First-principles data

With r2SCAN with spin–orbit coupling, we obtain for Ga2CrSbO8 (#65) an orbital moment μ_L of Cr for b-axis magnetisation of -0.013 μB and an orbital contribution to the Cr magnetic moment with spins oriented along the c axis of -0.016 μB.

Calculations on ZrFeGe2 (#129) with r2SCAN with spin–orbit coupling yield an orbital contribution to the Zr magnetic moment with spins oriented along the c axis of -0.001 μB.

With r2SCAN with spin–orbit coupling, we obtain for HfCoAs2 (#129) an orbital contribution to the Co magnetic moment with spins oriented along the c axis of 0.052 μB and a m_L(Co) with spins along the a direction of 0.047 μB.

With r2SCAN with spin–orbit coupling, we obtain for Y4CoGa3 (Pmm2) an orbital contribution to the Co magnetic moment with spins oriented along the c axis of 0.090 μB and a m_L(Co) with spins along the a direction of 0.074 μB.

With r2SCAN with spin–orbit coupling, we obtain for VCo4Pt (#191) a m_L(Co) with spins along the a direction of 0.067 μB and a m_L(Pt) with spins along the a direction of 0.025 μB.

With r2SCAN with spin–orbit coupling, we obtain for CuVS2 (R3m) an orbital moment μ_L of V with magnetisation parallel to [213] of -0.014 μB and a m_orb(V) for M ∥ [1 0.50 −0.01] of -0.016 μB.

Calculations on W2CoRh (#123) with r2SCAN with spin–orbit coupling yield an orbital contribution to the Co magnetic moment with spins oriented along the c axis of 0.093 μB.

Calculations on LaCoRh2B (#123) with r2SCAN with spin–orbit coupling yield an orbital contribution to the La magnetic moment with spins oriented along the c axis of -0.003 μB, an orbital contribution to the Co magnetic moment with spins oriented along the c axis of 0.078 μB, an orbital contribution to the B magnetic moment with spins oriented along the c axis of 0.002 μB, a m_L(La) with spins along the a direction of -0.002 μB and a m_L(Co) with spins along the a direction of 0.034 μB.

With r2SCAN with spin–orbit coupling, we obtain for Sc3Hf3MnSb2 (#189) an orbital contribution to the Hf magnetic moment with spins oriented along the c axis of -0.002 μB and a m_L(Hf) with spins along the a direction of -0.002 μB.

With r2SCAN with spin–orbit coupling, we obtain for ScMnB4 (#55) an orbital contribution to the Sc magnetic moment with spins oriented along the c axis of -0.001 μB and an orbital moment μ_L of Sc for b-axis magnetisation of -0.002 μB.

With r2SCAN with spin–orbit coupling, we obtain for CrCoSi (#62) an orbital moment μ_L of Cr for b-axis magnetisation of -0.002 μB, an orbital moment μ_L of Co for b-axis magnetisation of 0.011 μB, an orbital contribution to the Cr magnetic moment with spins oriented along the c axis of -0.003 μB and an orbital contribution to the Co magnetic moment with spins oriented along the c axis of 0.016 μB.

Calculations on MnVO3-I with r2SCAN with spin–orbit coupling yield a m_orb(Mn) for M ∥ [−0.96 1 −0.16] of -0.003 μB, a m_orb(V) for M ∥ [−0.96 1 −0.16] of -0.020 μB, a m_orb(Mn) for M ∥ [−0.63 −0.44 1] of -0.002 μB and a m_orb(V) for M ∥ [−0.63 −0.44 1] of -0.014 μB.